DFT results

Within r2SCAN, CaZn2Al3 (P6/mmm) is found to have a permittivity at 633 nm (ε1) of -10 and a permittivity at 633 nm (ε2) of 29.